Simulation summary

| Compound | Space group | Functional | Remark | Result |
|---|---|---|---|---|
| Sr2NF | Fd-3m | DFT (r2SCAN) | - | unit cell volume (Z = 16) 1206 Å³ |
| MgTi3Ru4 | R-3m | hybrid DFT (HSE06) | - | unit cell volume (hexagonal axes, Z = 3) 341.7 Å³ |
| LaCuIn3 | Fmm2 | BEEF-vdW | - | unit cell volume (20 atoms) 501.6 Å³ |
| Sm2O2Te | I4/mmm | r²SCAN+rVV10 | - | unit cell volume (10 atoms) 201.3 Å³ |
| Na2ScInSe4 | R-3m | DFT (r2SCAN) | - | unit cell volume (hexagonal axes, 24 atoms) 564.0 Å³ |
| CaBi2SnO6 | R3 | HSE12 | - | unit cell volume (hexagonal axes) 449.5 Å³; number of formula units Z 3 |
| BiSbSe2Te | P3m1 | DFT (LDA) | - | unit cell volume (5 atoms) 143.1 Å³ |
| InBN2 | P-4m2 | MS-B86bl | - | unit cell volume 40.49 Å³; number of atoms in the cell 4; volume per atom 10.12 Å³ |
| Ag3In2Sb2 | P-1 | SevenNet-l3i5 (machine-learned potential) | doubtful: the cells may differ in a second way, such as a distortion that only some of them made, so their differences needn't come from the stated change | unit cell volume 174.2 Å³; number of atoms in the cell 7 |
| TaCu5 | P-62m | PET-MAD-S 1.6 (machine-learned potential) | - | unit cell volume (Z = 1) 76.01 Å³ |
| BaZnPF | P4/nmm | DFT-PBE | - | unit cell volume (Z = 2) 165.6 Å³ |
| CuVF4 | P21 | r²SCAN+U | - | unit cell volume 157.1 Å³; number of formula units Z 2 |
| K3GdBr3Cl3 | R3 | r²SCAN+rVV10 | - | unit cell volume (hexagonal axes) 1035 Å³; number of formula units Z 3 |
| ordered NbAs0.5P0.5 | Imm2 | PET-OMAD-S (machine-learned potential) | - | unit cell volume 131.1 Å³; number of atoms in the cell 8 |
| InGeSb | P2_13 | PET-OMAD-S (machine-learned potential) | - | unit cell volume (12 atoms) 314.6 Å³ |
| ordered InAs0.8Sb0.2 | I-4 | hybrid DFT (HSE06) | - | unit cell volume (20 atoms) 594.1 Å³ |
| NbSeS4 | C2/c | HSE06+D3(BJ) | - | unit cell volume (24 atoms) 511.5 Å³ |
| VS2 | Fmm2 | r²SCAN+D3(BJ) | - | unit cell volume 211.3 Å³; number of formula units Z 4; volume per atom 17.61 Å³ |
| NbCuNi6 | Cmmm | SevenNet-l3i5 (machine-learned potential) | - | unit cell volume 187.1 Å³; number of formula units Z 2 |
| rocksalt CaSe | - | DFT (LDA) | - | unit cell volume (8 atoms) 194.7 Å³ |
| Hf3Zr3Al6C10 | P-3m1 | SevenNet-l3i5 (machine-learned potential) | - | unit cell volume 267.9 Å³; number of atoms in the cell 22 |
| SnI2O6F2 | P2_1 | r²SCAN+rVV10 | - | unit cell volume 317.9 Å³; number of atoms in the cell 22 |
| RhCu2Al4 | Cmmm | DFT (LDA) | - | unit cell volume (14 atoms) 194.2 Å³ |
| Sn4SSe7 | C2 | PET-MAD-S 1.6 (machine-learned potential) | - | unit cell volume 748.6 Å³; number of atoms in the cell 24 |
| La2PtO2 | I4/mmm | DFT (r2SCAN) | - | unit cell volume 200.7 Å³; number of formula units Z 2; volume per atom 20.07 Å³ |
| YbZnSn | P6_3mc | DFT (r2SCAN) | - | unit cell volume 136.5 Å³; number of atoms in the cell 6 |
| BaMg3Te4 | Pm-3m | DFT (r2SCAN) | - | unit cell volume (Z = 1) 256.2 Å³ |
| WTiS3Te | P3m1 | HSE06+D3(BJ) | - | unit cell volume 112.4 Å³; number of formula units Z 1 |
| AgAuS | Cmcm | DFT-PBEsol | - | unit cell volume 238.7 Å³; number of formula units Z 4 |
| SrRh3Zn2 | P6/mmm | optB88-vdW | - | unit cell volume 107.0 Å³; number of formula units Z 1 |
| Bi5AlGeO12 | C2 | DFT (r2SCAN) | - | unit cell volume (38 atoms) 512.2 Å³ |
| NbRhIr2 | P4/mmm | DFT-PBEsol | - | unit cell volume 57.94 Å³; number of formula units Z 1 |